{"compound": "Ca4GeBr4", "space_group": "C2/m", "method": "r2SCAN+rVV10", "energy above hull [meV/atom]": 0.0, "cohesive energy [eV/atom]": 3.88, "density [g/cm³]": 3.39}
{"compound": "DyPm2Li3Te6", "space_group": "C2/m", "method": "r2SCAN+rVV10", "remark": "4f levels left out", "energy above hull [meV/atom]": 0.0, "density [g/cm³]": 5.86, "formation energy with spin-orbit coupling [eV/atom]": -1.514}
{"compound": "Nb3TiLaBa4O15", "space_group": "P3m1", "method": "r2SCAN", "energy above hull [meV/atom]": 40, "cohesive energy [eV/atom]": 6.55, "density [g/cm³]": 6.33}
{"compound": "Cr2P4O13", "space_group": "P2_1/c", "method": "r2SCAN+U", "energy above hull [meV/atom]": 0.0, "density [g/cm³]": 3.19}
{"compound": "C26H32CaN2O14P2", "space_group": "P-1", "method": "r2SCAN+rVV10", "energy above hull [meV/atom]": 151, "cohesive energy [eV/atom]": 4.95, "density [g/cm³]": 1.64}
{"compound": "NaBa2AgO4", "space_group": "P4/mmm", "method": "r2SCAN", "energy above hull [meV/atom]": 0.0, "cohesive energy [eV/atom]": 4.29, "density [g/cm³]": 5.82}
{"compound": "Mo2EuKO8", "space_group": "P-1", "method": "r2SCAN", "energy above hull [meV/atom]": 0.0, "cohesive energy [eV/atom]": 5.57, "density [g/cm³]": 4.88}
{"compound": "ReTl3ClF6", "space_group": "P4/mbm", "method": "r2SCAN", "energy above hull [meV/atom]": 17, "cohesive energy [eV/atom]": 3.88, "density [g/cm³]": 7.17, "formation energy with spin-orbit coupling [eV/atom]": -1.974}
{"compound": "Sr2As2S5", "space_group": "Pca2_1", "method": "r2SCAN", "energy above hull [meV/atom]": 0.0, "cohesive energy [eV/atom]": 3.89, "density [g/cm³]": 3.61}
{"compound": "Y2MoO4(SeO3)2", "space_group": "P-1", "method": "r2SCAN", "energy above hull [meV/atom]": 0.0, "cohesive energy [eV/atom]": 5.46, "density [g/cm³]": 4.86}
{"compound": "wurtzite MgO", "space_group": "P63mc", "method": "r2SCAN", "energy above hull [meV/atom]": 114, "cohesive energy [eV/atom]": 5.13, "density [g/cm³]": 2.84, "measured": "MgO (Fm-3m): cohesive energy 998.5 kJ/mol (standard enthalpy of atomization); MgO (periclase, cubic, Fm-3m): density 3.6 g/cm³"}
{"compound": "Bi2Ba3Se6", "space_group": "C2/m", "method": "r2SCAN+rVV10", "energy above hull [meV/atom]": 50, "cohesive energy [eV/atom]": 4.03, "density [g/cm³]": 5.99, "formation energy with spin-orbit coupling [eV/atom]": -1.433}
{"compound": "NH4WCl6", "space_group": "C2/c", "method": "r2SCAN+U+rVV10", "energy above hull [meV/atom]": 0.0, "density [g/cm³]": 3.29}
{"compound": "ZnTa2P6O21", "space_group": "P2_1/c", "method": "r2SCAN", "energy above hull [meV/atom]": 0.0, "cohesive energy [eV/atom]": 5.75, "density [g/cm³]": 3.97, "formation energy with spin-orbit coupling [eV/atom]": -2.499}
{"compound": "Tl2URu3O12", "space_group": "P1", "method": "r2SCAN", "energy above hull [meV/atom]": 69, "cohesive energy [eV/atom]": 4.96, "density [g/cm³]": 6.77, "formation energy with spin-orbit coupling [eV/atom]": -1.483}
{"compound": "C9H12N4O4S", "space_group": "P-1", "method": "r2SCAN+rVV10", "energy above hull [meV/atom]": 214, "cohesive energy [eV/atom]": 4.69, "density [g/cm³]": 1.57}
{"compound": "Ag5GaBr8", "space_group": "I-4m2", "method": "r2SCAN+rVV10", "energy above hull [meV/atom]": 78, "cohesive energy [eV/atom]": 2.69, "density [g/cm³]": 4.72}
{"compound": "TaLaCa2O6", "space_group": "Pc", "method": "r2SCAN", "energy above hull [meV/atom]": 0.0, "cohesive energy [eV/atom]": 6.76, "density [g/cm³]": 6.04, "formation energy with spin-orbit coupling [eV/atom]": -3.446}
{"compound": "K2HgPu3O12", "space_group": "P-1", "method": "r2SCAN+U", "energy above hull [meV/atom]": 100, "density [g/cm³]": 6.34}
{"compound": "Sr6CaSnB6O18", "space_group": "R-3", "method": "r2SCAN", "energy above hull [meV/atom]": 0.0, "cohesive energy [eV/atom]": 6.23, "density [g/cm³]": 4.28, "formation energy with spin-orbit coupling [eV/atom]": -2.964}
{"compound": "Mo6AgBr13", "space_group": "P-1", "method": "r2SCAN+U+rVV10", "energy above hull [meV/atom]": 290, "density [g/cm³]": 5.28}
{"compound": "CeTaO4Br", "space_group": "C2/m", "method": "r2SCAN", "energy above hull [meV/atom]": 89, "cohesive energy [eV/atom]": 6.49, "density [g/cm³]": 6.01, "formation energy with spin-orbit coupling [eV/atom]": -2.976}
{"compound": "Rb5Co2O4", "space_group": "P-1", "method": "r2SCAN", "energy above hull [meV/atom]": 4, "cohesive energy [eV/atom]": 3.47, "density [g/cm³]": 4.01}
{"compound": "InPd14Mn", "space_group": "P4/mmm", "method": "r2SCAN", "energy above hull [meV/atom]": 9, "cohesive energy [eV/atom]": 4.16, "density [g/cm³]": 11.35}